Compound & Space group & Case & Theory & Remark & Surface energy γ [J/m^2] \\
\hline
TlCu3Ti2S5(0 1 0) slab & Cmcm & - & DFT-r2SCAN & - & 0.45 \\
Ba4P2O & Pbca & (131) surface & r²SCAN+rVV10 & - & 0.64 \\
Au3Ga5Al & P3m1 & (10-11) surface & DFT-r2SCAN & - & 0.83 \\
BaGa2Si2O8(1 1 -1) slab & C2/c & outermost layer O, subsurface GaSi, 2 O and 4 O & DFT-r2SCAN & - & 0.87 \\
Zr2BTe(11-20) slab & P63/mmc & 7.2 Å thick film & PET-MAD-S 1.6 (machine-learned potential) & - & 1.86 \\
In2PbP2 & P63/mmc & (0001) surface & r²SCAN+rVV10 & - & 0.62 \\
CoAl6(1 1 0) slab & Cmcm & outermost layer Al, subsurface 2 Al & DFT-r2SCAN & - & 1.08 \\
PtSi29N40 & P1 & (100) surface & DFT-r2SCAN & - & 2.30 \\
InPd4Sb3(0 1 0) slab & Imm2 & 11.2 Å thick film & rMS-RPBEl & doubtful: it includes the strain energy of another functional's geometry & 1.07 \\
Zn3SeS2(0 1 0) slab & Imm2 & - & DFT-r2SCAN & - & 0.48 \\
CaReO4Cl·2H2O(1 1 0) slab & Cmcm & outermost layer Ca, subsurface O & DFT-r2SCAN & - & 0.40 \\
PtNi2Cu3(11-20) slab & P3m1 & 5.2 Å thick film & EAM (force field) & - & 2.06 \\
Ag2CuSbTe4 & I-42m & (114) surface & r²SCAN+rVV10 & - & 0.42 \\
ScRh2Sn2 & Pmmn & (113) surface & DFT-r2SCAN & - & 1.23 \\
Au8Al(1 0 1) slab & I4/mmm & 7.2 Å thick film & DFT-PBEsol & - & 1.17 \\
Zr3TiO8(1 1 0) slab & I-42m & - & DFT-r2SCAN & - & 1.58 \\
CaRu2O6(11-22) slab & P-31m & - & DFT-r2SCAN & - & 1.02 \\
Ti2VO6(2 1 0) slab & P42/mnm & - & r²SCAN+U+rVV10 & may be polar & 1.21 \\
LaSi3N5(0 1 0) slab & P212121 & outermost layer N, subsurface Si & DFT-r2SCAN & - & 2.45 \\
PF3·2HF(1 -1 0) slab & P1 & same orientation, cut at a different position & r²SCAN+rVV10 & - & 0.11 \\
HgTe(01-13) slab & P-3m1 & - & r²SCAN+rVV10 & perhaps lowered by a distortion & 0.18 \\
Cs4HgCdSn2(0 1 2) slab & P-1 & - & r²SCAN+rVV10 & - & 0.24 \\
Sc4RhAu2Ag(11-20) slab & R-3m & 9.4 Å thick film & DFT-HSE06 & doubtful: it includes the strain energy of another functional's geometry & 1.22 \\
Hf2NiSi2(1 0 0) slab & P4/mbm & 12.3 Å thick film & DFT-HSE06 & doubtful: it includes the strain energy of another functional's geometry & 2.19 \\
La2Si3O9(0 0 1) slab & C2/m & outermost layer half a layer of O, subsurface 2 O and Si & DFT-r2SCAN & - & 0.99 \\
Hf2TaMn3 & P63/mmc & (11-22) surface & DFT-r2SCAN & - & 2.21 \\
DyTa7O19 & P-6c2 & (10-10) surface & DFT-r2SCAN & - & 1.22 \\
AgBr3(10-10) slab & R-3m & 12.1 Å thick film & r²SCAN-L & doubtful: it includes the strain energy of another functional's geometry & 0.10 \\
Hf3Sn2O8(1 0 0) slab & P21/c & - & DFT-r2SCAN & - & 0.10 \\
Rh2NiGe & Fm-3m & (110) surface, 8.3 Å film & DFT-PBEsol & - & 1.83 \\
La6IrO12(0001) slab & R-3 & - & DFT-r2SCAN & - & 0.72 \\
ScMnRuSi2(1 0 0) slab & I-4m2 & 5.8 Å thick film & PET-OMat-S (machine-learned potential) & - & 2.06 \\